Calculated properties

With DFT-PBEsol, we obtain for Hg2 S1 Se2 Te1 Zn2 (Pmm2, No. 25) a conventional cell volume of 206.5 Å³, a number of atoms in the cell of 8 and a volume per atom of 25.82 Å³.